[r2SCAN meta-GGA] TiAs (space group P63/mmc), (0001) surface, outermost layer half a layer of As, subsurface Ti: surface energy per unit area = 1.9 J m⁻²
[r2SCAN meta-GGA] Sr3ZnPtO6 (space group R-3c): electron DOS mass m_de = 21 mₑ, conduction-band effective DOS at 300 K = 2.5e+21 cm^-3, spacing of the two lowest CBs = 0.00 eV, m_h = 2.2 mₑ, hole DOS effective mass = 4.8 mₑ, valence band effective density of states N_v at 300 K = 2.6e+20 cm^-3
[r²SCAN with HSE06 band edges] CaMg2N2 (space group P-3m1), C substitutional on N: E(+2/+1) - E_VBM = 0.17 eV, E_CBM - E(+2/+1) = 3.08 eV, E(+1/0) - E_VBM = 0.69 eV, donor ionization energy (+1/0) = 2.56 eV, acceptor ionization energy (0/-1) = 1.45 eV, E_CBM - E(0/-1) = 1.80 eV
[r2SCAN meta-GGA] AuTi2S4 (space group Fd-3m): interband contribution to ε_2 at 0.5 eV = 10, interband contribution to ε_2 at 0.75 eV = 17, interband contribution to ε_2 at 1 eV = 11, interband contribution to ε_2 at 1.25 eV = 9.1, interband contribution to ε_2 at 1.5 eV = 9.0, interband contribution to ε_2 at 2 eV = 11